- CrRh12Pt3 (space group P4/mmm, #123): DFT (r2SCAN) site-averaged Cr spin moment ms in atom-centred spheres 2.57 μ_B
- Sc5Nb (space group Cmmm, #65): DFT (r2SCAN) site-averaged Nb spin moment ms in atom-centred spheres 0.17 μ_B
- Y8CoGa2 (space group C2/m, #12): DFT (r2SCAN) site-averaged Co spin moment ms in atom-centred spheres 1.49 μ_B